Calculated properties

In2Al5As4Sb3 in R3m by PET-OMat-S (machine-learned potential) -> volume of the unit cell (hexagonal axes) 1173 Å³, number of atoms in the cell 42
In3Al5P6As2 in R3m by PET-OMAD-S (machine-learned potential) -> volume of the unit cell (hexagonal axes, 48 atoms) 1096 Å³, volume per atom 22.84 Å³
Mg3Sn3S2Te4 in P4mm by LDA -> volume of the unit cell 313.6 Å³, number of atoms in the cell 12, volume per atom 26.13 Å³
LiV3O6(TeO3)2 in P-1 by r²SCAN -> volume of the unit cell 458.6 Å³, number of atoms in the cell 36
Fe2Rh3Ge in P-3m1 by LDA -> volume of the unit cell (12 atoms) 153.2 Å³
CaPtGeSi2 in I4mm by GGA-PBEsol -> volume of the unit cell 181.2 Å³, number of atoms in the cell 10
CoNi3Si4 in Pmc21 by GFN1-xTB (tight binding) (remark: doubtful: it relaxed to a cell whose proportions differ from the given one's by over 8%) -> volume of the unit cell 213.0 Å³, number of formula units Z 2
B19 VPt in Pmma by TM -> volume of the unit cell 55.69 Å³, number of formula units Z 2, volume per atom 13.92 Å³
ZrAgGa in C2/m by HSE -> volume of the unit cell 222.4 Å³, number of formula units Z 4
Cd3CrTe4 in I-42m by r²SCAN -> volume of the unit cell 545.0 Å³, number of atoms in the cell 16, volume per atom 34.06 Å³
EuSmCuS3 in Pnma by PBE+U -> volume of the unit cell 541.9 Å³, number of atoms in the cell 24
rock-salt TiC in Fm-3m by GGA-PBE -> volume of the unit cell (8 atoms) 81.51 Å³
In4AsN3 in P-43m by LDA -> volume of the unit cell 144.4 Å³, number of formula units Z 1
Ni2Se3 in R-3 by MACE-MPA-0 (machine-learned potential) -> volume of the unit cell (hexagonal axes, 30 atoms) 532.7 Å³
RbAgF5 in P21 by r²SCAN -> volume of the unit cell 226.2 Å³, number of atoms in the cell 14
GdAg4In2 in I4/mmm by r²SCAN -> volume of the unit cell 288.0 Å³, number of atoms in the cell 14